Crystal & Case & Method & Remark & Electron barrier [eV] & Hole barrier [eV] \\
\hline
NiGe (001) (Pnma)/Si$_{3}$Ge (210) (P$\bar{4}$m2) [diamond structure (310)] interface & - & r²SCAN+rVV10 with HSE06 band edges & this method failed a lab check: a barrier's change between two metals on one substrate & 0.536 & 0.289 \\
monolayer PtS2 on Mo(110) & - & r²SCAN+rVV10 with HSE06 band edges & this method failed a lab check: a barrier's change between two contacts, against spectra & 1.252 & 1.398 \\
RhBi on 6H-SiC(0001) & - & r²SCAN with HSE06 band edges & this method failed its lab check & 1.04 & 1.87 \\
Co/Ga$_{2}$AsSb (110) & - & r²SCAN with HSE06 band edges & this method failed a lab check: a barrier's change between two contacts on one III–V crystal; this method failed a lab check: a barrier's change between two nitrides or other such compounds on Si or Ge & 0.13 & 0.28 \\
interfacial Mg occupying the Ga site in the TiN(111)/GaN(10$\bar{1}$0) junction & 3.03 x 10^14 cm^-2 & hybrid DFT (HSE06) & a lone dopant may differ; an idealized interface; the same calculation in r2SCAN failed its lab check on Si and Ge & 1.83 & 1.37 \\
YSi$_{2}$ (001) (I4$_{1}$/amd)/Si$_{3}$Ge (110) (P$\bar{4}$m2) [diamond structure (100)] interface & - & r²SCAN+rVV10 with HSE06 band edges & this method failed a lab check: a barrier's change between two metals on one substrate & 0.317 & 0.508 \\
CuAl$_{2}$ (101) (I4/mcm)/AlInP$_{2}$ (100) (P$\bar{4}$m2) [zincblende (110)] interface & - & r²SCAN+rVV10 with HSE06 band edges & this method failed a lab check: a barrier's change between two metals on one substrate & 1.01 & 1.18 \\
S_(Ge,Si) at the CoSi$_{2}$(001)/Si$_{0.5}$Ge$_{0.5}$(001) interface & 1.62 x 10^14 cm^-2 & DFT (r2SCAN) & another sort of site lies lower; a nearly equal site gives another shift; the Fermi level reaches a band edge; a lone dopant may differ; an idealized interface; this method failed its lab check & 0.56 & 0.04 \\
PtSi/InP (001) & - & r²SCAN with HSE06 band edges & this method failed a lab check: a barrier's change between two contacts on one III–V crystal; this method failed a lab check: a barrier's change between two nitrides or other such compounds on Si or Ge & 0.441 & 0.895 \\
Pd$_{3}$S (001) (Cmcm)/AlGaN$_{2}$ (100) (Pmc2$_{1}$) [wurtzite (11-20)] interface & - & r²SCAN+rVV10 with HSE06 band edges & this method failed a lab check: a barrier's change between two metals on one substrate & 2.34 & 2.04 \\
monolayer PdSe2 on Ir(100) & - & r²SCAN+rVV10 with HSE06 band edges & the sheet didn't stay whole; this method failed a lab check: a barrier's change between two contacts, against spectra & 1.328 & 0.917 \\
ScSi/GaP (110) & - & r²SCAN with HSE06 band edges & this method failed a lab check: a barrier's change between two contacts on one III–V crystal; this method failed a lab check: a barrier's change between two nitrides or other such compounds on Si or Ge & 0.63 & 1.61 \\
I41md NbAs(001) on I4/mmm Ca2ZnN2(001) & - & r²SCAN+rVV10 with HSE06 band edges & this method failed a lab check: a barrier's change between two metals on one substrate & 0.76 & 0.84 \\
NiGe/GaAs (001) & - & r²SCAN with HSE06 band edges & this method failed a lab check: a barrier's change between two contacts on one III–V crystal; this method failed a lab check: a barrier's change between two nitrides or other such compounds on Si or Ge & 0.670 & 0.555 \\
TaSi$_{2}$ (0001) (P6$_{4}$22)/CdSe (10$\bar{1}$0) (P6$_{3}$mc) interface & - & r²SCAN+rVV10 with HSE06 band edges & this method failed a lab check: a barrier's change between two metals on one substrate & 0.116 & 1.34 \\
1L MoS$_{2}$ in contact with Ga (010) & - & r²SCAN+rVV10 with HSE06 band edges & this method failed a lab check: a barrier's change between two contacts, against spectra & 0.539 & 1.54 \\